First-principles data

[PBEsol+U+V] MgCo2Mn2O8 (space group Imm2), element: Co: mean Hubbard parameter U from linear-response calculations = 8.61 eV, average intersite interaction V with the ligands from linear-response theory = 1.18 eV, fraction of d character at the top of the valence band in PBEsol+U+V = 9 %